Calculated properties

| Crystal | Space group | System | Theory | Remark | Result |
|---|---|---|---|---|---|
| CaRh<sub>5</sub>Sb<sub>2</sub> | Immm, #71 | - | r2SCAN | - | bulk modulus B<sub>0</sub> 143 GPa |
| wurtzite-derived zinc silicon nitride | - | Cr<sub>Zn</sub>, growth conditions giving the lowest defect formation energy | r2SCAN with HSE06 band edges | further charges may be stable | formation energy (charge +3, Fermi level at VBM) -2.05 eV; formation energy (charge +2, Fermi level at VBM) -2.30 eV; formation energy (charge +1, Fermi level at VBM) -1.16 eV; formation energy (charge 0, Fermi level at VBM) 1.41 eV; formation energy (charge -1, Fermi level at VBM) 5.38 eV |
| Hf<sub>2</sub>Au<sub>2</sub>In | P4<sub>2</sub>/mnm, #136 | - | r2SCAN | - | reflectance (λ = 450 nm) 52 %; reflectance (λ = 550 nm) 55 %; reflectance (λ = 633 nm) 57 %; reflectance (λ = 650 nm) 58 % |
| C15 YPt<sub>2</sub> (110)/trigonal tellurium (10-10) interface | - | - | r2SCAN+rVV10 with HSE06 band edges | this method failed a lab check: a barrier's change between two metals on one substrate | φ<sub>Bn</sub> 0.57 eV; φ<sub>Bp</sub> -0.16 eV |
| a-Hf<sub>0.8</sub>Ti<sub>0.2</sub>O<sub>2</sub>/4H-SiC | - | - | r2SCAN with hybrid band edges | a learned potential made the glass; this method failed a lab check: barrier for electrons | conduction-band offset ΔE<sub>c</sub> (Hf<sub>0.8</sub>Ti<sub>0.2</sub>O<sub>2</sub> minus 4H-SiC) 0.417 eV |
| Hf4AlSi | I422 | - | r2SCAN | - | plasma energy ħω_p 3.25 eV; square root of the mean-square Fermi velocity 3.52 ×10⁵ m/s; figure of merit ρ<sub>0λ</sub> 17.4 ×10⁻¹⁶ Ω m²; ħω_p,min 2.91 eV; largest principal plasma frequency 3.85 eV; product of resistivity and electron mean free path along the most favourable axis 12.3 ×10⁻¹⁶ Ω m² |
| FeTaF<sub>6</sub> | Fm-3m, #225 | uniaxial [001] strain of +2% | r2SCAN | doubtful: the run may have ended in a false, metastable or unconverged electronic or spin state | lowest optical-branch frequency at the BZ center (negative for an imaginary mode) -523.8 cm-1 |
| GdScGe<sub>2</sub>O<sub>7</sub> | C2, #5 | - | r2SCAN | - | K/μ 3.02; longitudinal sound velocity v<sub>L</sub> 6.02 km/s; speed of sound (transverse waves) 2.88 km/s; Debye sound velocity v<sub>D</sub> 3.24 km/s; Debye temp. 408 K; minimal lattice thermal conductivity (k<sub>min</sub>) 1.2 W/(m K) |
| SrCaTeSe | R3m, #160 | - | r2SCAN | signs depend on the cell's orientation | NLO coefficient d33 -0.21 pm/V; NLO coefficient d31 0.16 pm/V; NLO coefficient d22 -0.07 pm/V |
| Bi<sub>2</sub>O<sub>2</sub>S (bismuth oxysulfide) | P-3m1, #164 | - | r2SCAN | - | splitting of the top two valence bands 0.75 eV |
| HfTi<sub>4</sub>Sn | P6/mmm, #191 | - | r2SCAN | - | mean interband ε″ (800–2500 nm) 35 |
| wolframite-type zinc tungstate | - | Al<sub>Zn</sub> | HSE06 | further charges may be stable | (0/1+) charge transition level above the VBM 3.99 eV; donor ionization energy (0/1+) 0.39 eV |
| Ni<sub>2</sub>In on top of β-Ga<sub>2</sub>O<sub>3</sub> (001) | - | - | r2SCAN with HSE06 band edges | this method failed its lab check | φ<sub>Bn</sub> 1.24 eV; φ<sub>Bp</sub> 2.94 eV |
| MgAu2Zn | I-4m2 | - | r2SCAN | - | theoretical band gap with SOC 0.00 eV |
| CaScAgAu | F-43m, #216 | 197Au Mössbauer resonance | r2SCAN | - | Au quadrupole splitting 0.00 mm/s |
| KNiVO4·H2O | Pmn21 | - | r2SCAN+U shifted to the HSE06 gap | - | E<sub>onset</sub> (direct absorption, α = 1/μm) 4.69 eV; theoretical energy difference ΔE (absorption onset minus band gap) 0.06 eV; E<sub>onset</sub> (direct absorption, α = 10/μm) 4.71 eV; coefficient of direct absorption for 589 nm light 0.00 per μm; η<sub>max</sub> of an ideal 0.5 μm thick solar cell (direct transitions only) 0.0 % |